Ca5P8 in C2/m by DFT (r2SCAN) -> unit cell volume (26 atoms) 585.0 Å³, volume per atom 22.50 Å³
Al3NPSb in P3m1 by DFT (PBEsol) -> unit cell volume (6 atoms) 112.5 Å³, volume per atom 18.76 Å³
Al2SnI6 in R3 by r2SCAN+D3(BJ) -> unit cell volume (hexagonal axes, Z = 3) 1106 Å³
PdRhRu12 in P2/m by GFN1-xTB (tight binding) -> unit cell volume (Z = 1) 199.4 Å³
Lu2Pd2Ge in Immm by DFT (PBEsol) -> unit cell volume (Z = 2) 191.3 Å³
Na5As2H in I41md by DFT (r2SCAN) -> unit cell volume (Z = 4) 703.4 Å³
AgIn3As2Te2 in Fmm2 by r2SCANh -> unit cell volume (32 atoms) 994.2 Å³, volume per atom 31.07 Å³
VCrMn in I4mm by DFT (r2SCAN) -> unit cell volume 79.98 Å³, number of atoms in the cell 6
anti-CdI2-type dititanium oxide in P-3m1 by DFT (PBE) -> unit cell volume 36.97 Å³, number of atoms in the cell 3, volume per atom 12.32 Å³
CaLaRu2Sn2 in P4mm by DFT (PBEsol) -> unit cell volume 142.5 Å³, number of formula units Z 1
SnHBr3 in P63 by r2SCAN+D3(BJ) -> unit cell volume 319.6 Å³, number of atoms in the cell 10, volume per atom 31.96 Å³
CsGaCrF6 in Imma by r2SCAN+U -> unit cell volume 569.2 Å³, number of atoms in the cell 36
La3MnGaSe7 in P63 by r2SCAN+rVV10 -> unit cell volume (Z = 2) 614.2 Å³, volume per atom 25.59 Å³
rock salt sodium hydride by PET-OMat-S (machine-learned potential) -> unit cell volume (Z = 4) 112.8 Å³
Ti6InPb in R-3m by DFT (r2SCAN) -> unit cell volume (hexagonal axes, Z = 3) 442.8 Å³
Sb2SiSe7 in P21 by DFT (r2SCAN) -> unit cell volume 622.2 Å³, number of atoms in the cell 20, volume per atom 31.11 Å³
RbNa2Ni3F9 in P63/mmc by PBE+U -> unit cell volume 407.1 Å³, number of atoms in the cell 30, volume per atom 13.57 Å³
Li2PbO3 (lithium metaplumbate) in C2/c by DFT (r2SCAN) -> unit cell volume (48 atoms) 519.8 Å³
InAl2P2Sb in Cm by hybrid DFT (HSE06) -> unit cell volume (Z = 2) 297.1 Å³, volume per atom 24.76 Å³
RhCu3Ag in Cm by optB88-vdW -> unit cell volume (10 atoms) 136.5 Å³
BaB3C2N in C2/c by DFT (r2SCAN) -> unit cell volume (Z = 4) 374.6 Å³
CaAg5Mg in I-4m2 by HSE12s -> unit cell volume (Z = 2) 287.9 Å³, volume per atom 20.57 Å³
TiNb in Cmmm by DFT (PBEsol) -> unit cell volume (4 atoms) 68.16 Å³
CrPSe3 in C2/m by DFT (r2SCAN) -> unit cell volume 480.4 Å³, number of formula units Z 4
Li3Au in Fm-3m by DFT (PBE) -> unit cell volume (16 atoms) 252.2 Å³
LiC in Immm by DFT (r2SCAN) -> unit cell volume (Z = 4) 93.28 Å³
Ba3OS2 in P-3m1 by LAK -> unit cell volume 177.0 Å³, number of atoms in the cell 6
Ti3V3Ni16Si7 in Fmm2 by DFT (r2SCAN) -> unit cell volume (Z = 4) 1344 Å³
Pt2Au3 in R-3m by EAM (force field) -> unit cell volume (hexagonal axes, Z = 3) 261.4 Å³, volume per atom 17.43 Å³
Nb2Ti3C5 in C2/m by r2SCAN+SOC -> unit cell volume 212.2 Å³, number of formula units Z 2
CdHg4S5 in I-4 by PET-OMAD-S (machine-learned potential) -> unit cell volume 504.0 Å³, number of formula units Z 2
HP3-silicon disulfide by MS1 -> unit cell volume 276.1 Å³, number of atoms in the cell 12, volume per atom 23.01 Å³